[r2SCAN meta-GGA] orthorhombic KCdF3: formation energy = -2.71 eV atom⁻¹